| Formula | Symmetry | Case | Method | Remark | Result |
|---|---|---|---|---|---|
| CuIn3P2Te2 | P-4m2 | Te-site N | r²SCAN+rVV10 with HSE06 band edges | further charges may be stable | unpaired electron count at charge 0 1; unpaired electron count at charge -1 0.00 |
| O9Te4 | R-3 | O-site C, crystallographic site 18f, atomic coordinates (0.03, 0.77, 0.55) | r²SCAN+rVV10 with HSE06 band edges | further charges may be stable | unpaired electron count at charge +4 0.00; unpaired electron count at charge +3 1; unpaired electron count at charge +2 0.00; unpaired electron count at charge +1 1; unpaired electron count at charge 0 0.00 |
| Y3ScO6 | Ia-3 | Mg on Y's site | r²SCAN with HSE06 band edges | further charges may be stable | unpaired electron count at charge +1 0.00; unpaired electron count at charge 0 1; unpaired electron count at charge -1 0.00 |
| diamond cubic Si | Fd-3m | Mo on Si's site | r²SCAN with HSE06 band edges | further charges may be stable | unpaired electron count at charge 0 2; unpaired electron count at charge -1 1 |
| Ge2N6Sr5 | C2/c | antisite Ge on the N sublattice, crystallographic site 8f, atomic coordinates (0.22, 0.07, 0.44) | r²SCAN with HSE06 band edges | further charges may be stable | unpaired electron count at charge +3 0.00; unpaired electron count at charge 0 1; unpaired electron count at charge -1 0.00 |
| ZrSiO4 | I41/amd | N on O's site | r²SCAN with HSE06 band edges | - | unpaired electron count at charge -1 0.00 |
| O4SrY2 | Fd-3m | native Sr interstitial | r²SCAN with HSE06 band edges | further charges may be stable | unpaired electron count at charge +2 0.00; unpaired electron count at charge +1 1 |
| B6Ca2O11 | P21/c | native B interstitial | r²SCAN with HSE06 band edges | further charges may be stable | unpaired electron count at charge +3 0.00; unpaired electron count at charge +1 0.00; unpaired electron count at charge -1 0.00; unpaired electron count at charge -2 1; unpaired electron count at charge -3 0.00 |
| Na3Tm2InSe6 | C2/m | Mg on In's site | r²SCAN+rVV10 with HSE06 band edges | further charges may be stable | unpaired electron count at charge 0 1; unpaired electron count at charge -1 0.00 |
| Li2TaNbO6 | R3 | N on O's site, site 9b at 0.05 0.7 0.28 | r²SCAN with HSE06 band edges | - | unpaired electron count at charge +3 0.00; unpaired electron count at charge +2 1; unpaired electron count at charge +1 0.00; unpaired electron count at charge -1 0.00 |
| Na3BP2 | P21/c | interstitial Na | r²SCAN with HSE06 band edges | further charges may be stable | unpaired electron count at charge +1 0.00; unpaired electron count at charge 0 1 |
| AgMnO4 | P21/c | C on O's site, site 4e at 0.2 0.65 0.09 | r²SCAN with HSE06 band edges | - | unpaired electron count at charge +2 0.00; unpaired electron count at charge 0 2 |
| BCoO3 | R-3c | O-site N | r²SCAN with HSE06 band edges | - | unpaired electron count at charge +1 0.00; unpaired electron count at charge 0 1; unpaired electron count at charge -1 0.00 |
| AlB3Ba3O9 | R-3 | vacancy on the B sublattice | r²SCAN with HSE06 band edges | - | unpaired electron count at charge +2 1; unpaired electron count at charge +1 0.00; unpaired electron count at charge 0 1; unpaired electron count at charge -1 0.00; unpaired electron count at charge -3 0.00 |
| AlBCaO4 | Ccc2 | Ca-site Ce | r²SCAN with HSE06 band edges | further charges may be stable | unpaired electron count at charge +2 0.00; unpaired electron count at charge +1 1; unpaired electron count at charge 0 2 |
| F5GaMg | C2221 | native Mg interstitial | r²SCAN with HSE06 band edges | further charges may be stable | unpaired electron count at charge +2 0.00; unpaired electron count at charge +1 1 |